First-principles data

Crystal	Symmetry	System	Theory	Remark	Result
ScZrZn3	Cmcm	(010) slab, 12.7 Å film	DFT-HSE06	doubtful: it includes the strain energy of another functional's geometry	surface energy σ 1.25 J/m²
delta-TaN	Fm-3m	-	DFT-r2SCAN	-	real dielectric function ε_1(633 nm) -30; Im(ε) at 633 nm 6.1
Zr3CuS	Cmcm	-	DFT-r2SCAN	-	L* 77; colour parameter a* 0.00; yellowness (b*) 6; C* value in CIELAB color space 6
lithium bismuthate (LiBiO3)	Pccn	-	r2SCANh	-	high-frequency dielectric constant ε_∞ 5.03; frequency of the lowest Γ-point optical mode 51 1/cm; highest Γ-point phonon frequency including LO–TO splitting 692 1/cm
barium metavanadate (BaV2O6)	C222	mobile holes (h⁺)	HSE06 with spin–orbit coupling	-	Seebeck coefficient at 600 K and a carrier concentration of 1e+18 cm⁻³ 729 μV K⁻¹; Seebeck coefficient at 600 K and a carrier concentration of 1e+19 cm⁻³ 531 μV K⁻¹; Seebeck coefficient at 600 K and a carrier concentration of 1e+20 cm⁻³ 333 μV K⁻¹; Seebeck coefficient at 600 K and a carrier concentration of 1e+21 cm⁻³ 139 μV K⁻¹
Tl3PuSb2S6	P-1	-	r2SCAN+rVV10	-	ΔE_hull 23 meV atom⁻¹; E_coh 3.66 eV/atom; ρ_calc 6.73 g/cm^3; E_form (SOC) -0.712 eV/atom
Ag2CuPS4	I-4	N_{i} defect	the study of a defect (r2SCAN, against HSE06's band edges)	-	energy of formation of the defect with the Fermi energy at the gap centre, in the growth limit that favours it 3.05 eV; formation energy of the interstitial with the Fermi level at midgap, referenced to the pure element 2.02 eV
Pr2Zn5Pb	Cmcm	-	DFT-r2SCAN	-	Pr 5d PDOS at E_F (states/eV/Pr atom) 0.91; Zn 3d PDOS at E_F (states/eV/Zn atom) 0.008; Pb 6s PDOS at E_F (states/eV/Pb atom) 0.007; Pb 6p PDOS at E_F (states/eV/Pb atom) 0.21
PdPtTeO6	P-31c	at 300 K	DFT-r2SCAN	-	phonon thermal conductivity along the a axis 20 W/(m K); lattice thermal conductivity κ_l in the b direction 20 W/(m K); κ_lat (c axis) 9.6 W/(m K)
Sc2RuAl	Fm-3m	-	DFT-r2SCAN	-	bulk modulus 118 GPa
MnZnSn	P4/nmm	-	DFT-r2SCAN	not the ground state	softest optical mode frequency at q = 0 (negative if unstable) 80.03 1/cm
Sr7CaIr2O12	R32	-	DFT-r2SCAN	-	valence band effective density of states N_v at 300 K 1.6e+20 cm⁻³; separation of the two highest valence bands in the VBM spin channel 0.03 eV; energy distance to the opposite-spin VBM 0.18 eV